[r2SCAN] In₈Zn₃Ba₃ (Immm, #71): E_above_hull = 112 meV per atom, E_coh = 2.50 eV per atom, total DOS at the Fermi energy = 0.29 per eV per atom, bare Sommerfeld coefficient = 9.7 mJ/(mol K²), theoretical density = 6.56 g/cm³
[r2SCAN] Al₂Hf (Fd-3m, #227): E_above_hull = 0.0 meV per atom, E_coh = 5.02 eV per atom, total DOS at the Fermi energy = 0.23 per eV per atom, bare Sommerfeld coefficient = 1.59 mJ/(mol K²), theoretical density = 7.52 g/cm³, formation energy with SOC = -0.509 eV per atom; vs experimental value: Al2Hf (P63/mmc): density = 7.532 g/cm³ (X-ray)
[r2SCAN] CuPtMo₃N (P2₁3, #198): E_above_hull = 0.0 meV per atom, E_coh = 5.55 eV per atom, total DOS at the Fermi energy = 0.31 per eV per atom, bare Sommerfeld coefficient = 4.44 mJ/(mol K²), theoretical density = 12.06 g/cm³, formation energy with SOC = -0.342 eV per atom
[r2SCAN] TiHfSi₂O₈ (I-4m2, #119): average linear thermal expansion coefficient at 300 K = 3.514 ppm/°C, Grüneisen γ(300 K) = 0.937, Cp(300 K) = 198.7 J/(mol K), entropy S at T = 298.15 K = 169.8 J/(mol K)
[r2SCAN] PtIn₂ in which Au and Al respectively replace 1 of 7 Pt and 6 of 14 In atoms (remark: it fails the test of stability): volume change on formation from the elements = 1.31 %, enthalpy of formation = -0.679 eV/atom, energy relative to competing phases = 0.056 eV/atom
[PET-OMAD-S (machine-learned potential)] Sc2CuRu (P4/mmm): average linear thermal expansion coefficient at 300 K = 11.14 ppm/°C, Grüneisen γ(300 K) = 1.624, Cp(300 K) = 95.44 J/(mol K), entropy S at T = 298.15 K = 129.52 J/(mol K)
[PBEsol+DMFT] CrB-type VB (Cmcm): coefficient of the T-linear term in the electronic heat capacity = 1.772 mJ/(mol K²)
[r2SCAN] Zn₂Y₂Te (P-6m2, #187): E_above_hull = 0.0 meV per atom, E_coh = 3.59 eV per atom, total DOS at the Fermi energy = 0.58 per eV per atom, bare Sommerfeld coefficient = 6.80 mJ/(mol K²), theoretical density = 5.94 g/cm³, formation energy with SOC = -0.899 eV per atom
[r2SCAN] TiNaCsO₃ (Cmcm, #63): entropy of lattice vibrations at 50 K = 16.2 J/(mol K), entropy of lattice vibrations at 100 K = 46.8 J/(mol K), entropy of lattice vibrations at 200 K = 103.8 J/(mol K), entropy of lattice vibrations at 298 K = 148.8 J/(mol K), entropy of lattice vibrations at 600 K = 241.8 J/(mol K), entropy of lattice vibrations at 1000 K = 315.6 J/(mol K)
[r2SCAN] Th3NH5 (C2/c): E_above_hull = 9 meV per atom, E_coh = 4.66 eV per atom, total DOS at the Fermi energy = 0.27 per eV per atom, bare Sommerfeld coefficient = 5.85 mJ/(mol K²), theoretical density = 9.27 g/cm³, formation energy with SOC = -0.855 eV per atom
[r2SCAN] Sn₃Sc₅ (P6₃/mcm, #193): entropy of lattice vibrations at 50 K = 24.8 J/(mol K), entropy of lattice vibrations at 100 K = 90.4 J/(mol K), entropy of lattice vibrations at 200 K = 199.2 J/(mol K), entropy of lattice vibrations at 298 K = 272.8 J/(mol K), entropy of lattice vibrations at 600 K = 408.0 J/(mol K), entropy of lattice vibrations at 1000 K = 508.8 J/(mol K)
[PBEsol, quasi-harmonic to first order, at constant pressure, with the electrons' part, if any] Li6BeO4 (P63mc): heat capacity at constant pressure at 300 K by PBEsol = 197 J/(mol K)